Simulation summary

With r2SCAN+rVV10, we obtain for trigonal SiO2(01-11) on top of cubic Sc2O3(100) a shortest distance across of 1.59 Å.

Calculations on tetragonal Sr2MgPd3Zn4 [P-4m2, tetragonal] with r2SCAN meta-GGA yield an elastic constant (C11) of 87.6 GPa, an elastic constant (C12) of 44.2 GPa, an elastic constant (C13) of 64.9 GPa, an elastic constant (C33) of 89.7 GPa, an elastic constant (C44) of 27.5 GPa and an elastic constant (C66) of 19.7 GPa.

Calculations on a sulfur atom occupying an oxygen lattice site in c-In2O3 with r2SCAN meta-GGA (remark: the host may rearrange around S_O(+6); S_O(+6) may not be converged) yield a metastable transition level above valence band (+6/+5) of 0.45 eV.

Calculations on La2Au4ZnGe3 [P-4m2] with r2SCAN meta-GGA yield a unscreened plasma energy of free electrons of 4.42 eV, a least unscreened plasma energy over polarisations of 3.78 eV, a lowest plasmon of 12.79 eV, a sunlight absorbed by an opaque piece of 43 %, a daylight through a 10 nm film of 24 % and a width of hyperbolic range of 0.00 eV.

With DFT (PBEsol), we obtain for TiMn2Fe5 [I4/mmm] (at 2.5 GPa) (remark: doubtful) a lattice constant a of 3.457 Å, a lattice constant c of 14.44 Å, a density of 8.407 g/cm³, a mean distance to the nearest neighbour of 2.398 Å, a shortest distance from Ti to its first shell of neighbours of 2.445 Å and a longest distance from Ti to its first shell of neighbours of 2.590 Å.

Calculations on orthorhombic AuGeSi [Amm2, orthorhombic] with r2SCAN meta-GGA yield a states at the Fermi level per eV per atom of its element (Au 5d) of 0.032, a states at the Fermi level per eV per atom of its element (Ge 4s) of 0.041, a states at the Fermi level per eV per atom of its element (Ge 4p) of 0.17 and a states at the Fermi level per eV per atom of its element (Si 3p) of 0.12.

With r2SCAN meta-GGA, we obtain for tetragonal AcHg2Al2 [P4/nmm, tetragonal] an absorption of a small sphere in water (400 to 700 nm) of 12 μm²/μm³ and an absorption of a small sphere in water (700 to 1350 nm) of 5.6 μm²/μm³.

With r2SCAN meta-GGA, we obtain for BaB2S3O13 [Pnma] (at 300 K) a median speed (heat carriers along the best direction) of 1.8 km/s.

Calculations on monoclinic Hf3Zn2Ga4 [C2/m, monoclinic] with r2SCAN meta-GGA yield a reflectance (450 nm) of 47 %, a reflectance (550 nm) of 49 %, a reflectance (633 nm) of 51 % and a reflectance (650 nm) of 51 %.

With BEEF-vdW, we obtain for Be4FeSn [F-43m] an energy of formation of 0.05 eV/atom.

With HSE06 with spin–orbit coupling, we obtain for electrons as charge carriers in monoclinic SiO2 [P2_1/c, monoclinic] a Seebeck coefficient at 900 K (doping 1e+18 per cm³) of -556 μV/K, a Seebeck coefficient at 900 K (doping 1e+19 per cm³) of -358 μV/K and a Seebeck coefficient at 900 K (doping 1e+20 per cm³) of -173 μV/K.

Calculations on hexagonal K3NaOs2O9 [P6_3/mmc, hexagonal] with HSE06 hybrid DFT yield a calculated least direct gap of 0.58 eV.

With r2SCAN+rVV10, we obtain for the (01-11) surface of CaCu2S2 [P-3m1] a surface ionization energy of 3.94 eV.

With r2SCAN meta-GGA, we obtain for monoclinic Ti2Mn4Ge3C3 [C2/c, monoclinic] a states at the Fermi level of 0.28 per eV per atom.

With r2SCAN+rVV10, corrected for spin-orbit coupling, we obtain for L21 Pd2HfAl an energy of formation of -0.83 eV/atom.

With r2SCAN meta-GGA, we obtain for monoclinic Hf2Ni2Zn3 [C2/m, monoclinic] an elastic constant (C11) of 209 GPa, an elastic constant (C12) of 118 GPa, an elastic constant (C13) of 98.8 GPa, an elastic constant (C22) of 212 GPa, an elastic constant (C23) of 114 GPa and an elastic constant (C33) of 211 GPa.

Calculations on tetragonal ZnRhSi2 [P4/nmm, tetragonal] (ε_[010] = +4.5%, uniaxial) with HSE06 hybrid DFT yield a density of states within about 0.2 eV of the Fermi level of 0.246 states/eV per atom and a uniaxial stress, positive in tension of 2.769 GPa.

With HSE06 with spin–orbit coupling, we obtain for hole-type charge carriers in tetragonal CdZnSn2As4 [I-4, tetragonal] a Seebeck coefficient at 900 K (doping 1e+18 per cm³) of 13 μV/K, a Seebeck coefficient at 900 K (doping 1e+19 per cm³) of 400 μV/K, a Seebeck coefficient at 900 K (doping 1e+20 per cm³) of 239 μV/K and a Seebeck coefficient at 900 K (doping 1e+21 per cm³) of 103 μV/K.

Calculations on tetragonal AgH4F5 [I4_1/a, tetragonal] with r2SCAN meta-GGA yield a distance to the next valence band of 0.00 eV.

With r2SCAN and r2SCAN+rVV10, we obtain for monoclinic Ba3In2As4 [C2/c, monoclinic] an electronic permittivity of 9.40, an ionic permittivity of 9.27, a refractive index of 3.07, a birefringence of 0.239, a reflectance below the gap of 0.258 and an electronic polarisability of 50.7 Å³ per formula unit.

Calculations on melilite-type Dy2Be2GeO7 with r2SCAN meta-GGA yield a distance to the next valence band of 0.00 eV.

With r2SCAN meta-GGA, we obtain for rhombohedral RbCd3(CO3)4 [R32, rhombohedral] a magnetisation of 0.045 T and a spin polarisation at Fermi level of -100 %.

Calculations on cubic Ba4GeP4 [P-43n, cubic] with r2SCAN+rVV10 yield a net moment of 0.00 μB/atom.

With r2SCAN meta-GGA, we obtain for tetragonal Nb5Mo4Ir [P4/mmm, tetragonal] a reflectance (450 nm) of 55 %, a reflectance (550 nm) of 60 %, a reflectance (633 nm) of 65 % and a reflectance (650 nm) of 66 %.